DFT results

A small electron polaron in orthorhombic CoAsS (space group Pmn2$_1$, no. 31) was studied in r2SCAN (remark: no self-trapped carrier was found), where its self-trapping energy equals 0.00 eV.
Within r2SCAN+rVV10, a small electron polaron in orthorhombic BaTeS$_3$ (space group Pnma, no. 62) is found to have a self-trapping energy of 0.16 eV, an E$_c$ − E$_t$ of 1.08 eV and a distortion energy E$_{dist}$ of 0.92 eV.
Within r2SCAN+rVV10, a small electron polaron in triclinic Rb$_2$Sb$_2$Se$_3$S (space group P1, no. 1) is found to have a self-trapping energy of 0.11 eV, an E$_c$ − E$_t$ of 0.82 eV and a distortion energy E$_{dist}$ of 0.71 eV.
Within r2SCAN, a small electron polaron in rhombohedral BaPbF$_6$ (space group R$\bar{3}$, no. 148) is found to have a self-trapping energy of 1.15 eV, an E$_c$ − E$_t$ of 2.86 eV, a distortion energy E$_{dist}$ of 1.71 eV and a barrier height for site-to-site hopping of 0.55 eV.
Within r2SCAN+rVV10, a self-trapped hole (STH) in monoclinic InGa$_2$Te$_3$ (space group C2/m, no. 12) (remark: no self-trapped carrier was found) is found to have a self-trapping energy of 0.00 eV.
A small electron polaron in orthorhombic Mg$_2$CdSeS$_2$ (space group Cmc2$_1$, no. 36) was studied in r2SCAN+rVV10 (remark: no self-trapped carrier was found), where its self-trapping energy equals 0.00 eV.
A self-trapped hole in Ag10Si3S11 (space group P-1) was studied in r2SCAN (remark: no self-trapped carrier was found), where its self-trapping energy equals 0.00 eV.
A small electron polaron in rhombohedral CaGe(BO$_3$)$_2$ (space group R$\bar{3}$, no. 148) was studied in r2SCAN, where its self-trapping energy equals 0.91 eV, its E$_c$ − E$_t$ equals 2.78 eV, its distortion energy E$_{dist}$ equals 1.87 eV and its barrier height for site-to-site hopping equals 0.59 eV.
Within r2SCAN+rVV10, a self-trapped hole (STH) in orthorhombic LiInSe$_2$ (space group Pna2$_1$, no. 33) (remark: no self-trapped carrier was found) is found to have a self-trapping energy of 0.00 eV.
Within r2SCAN, a self-trapped hole (STH) in monoclinic La$_2$Si$_2$O$_7$ (space group C2/m, no. 12) is found to have a self-trapping energy of 0.86 eV, a level energy relative to the VBM (E − E$_{VBM}$) of 2.24 eV, a distortion energy E$_{dist}$ of 1.38 eV and a barrier height for site-to-site hopping of 0.44 eV.
Within r2SCAN, a self-trapped electron in Zn3TeS2 (space group Cc) (remark: no self-trapped carrier was found) is found to have a self-trapping energy of 0.00 eV.
A self-trapped hole (STH) in triclinic C$_{13}$H$_{20}$N$_2$O (space group P$\bar{1}$, no. 2) was studied in r2SCAN+rVV10, where its self-trapping energy equals 0.20 eV, its level energy relative to the VBM (E − E$_{VBM}$) equals 0.53 eV, its distortion energy E$_{dist}$ equals 0.33 eV and its barrier height for site-to-site hopping equals 0.12 eV.
Within r2SCAN+rVV10, a self-trapped hole (STH) in monoclinic ScSbSe$_3$ (space group P2$_1$/m, no. 11) (remark: no self-trapped carrier was found) is found to have a self-trapping energy of 0.00 eV.
Within r2SCAN+rVV10, a self-trapped hole in AgZn2InTe4 (space group I-42m) (remark: no self-trapped carrier was found) is found to have a self-trapping energy of 0.00 eV.
A small electron polaron in monoclinic CuSi$_2$P$_3$ (space group Cc, no. 9) was studied in r2SCAN (remark: no self-trapped carrier was found), where its self-trapping energy equals 0.00 eV.
A small electron polaron in monoclinic Cu$_2$CdGeTeSe$_3$ (space group Cm, no. 8) was studied in r2SCAN+rVV10 (remark: no self-trapped carrier was found), where its self-trapping energy equals 0.00 eV.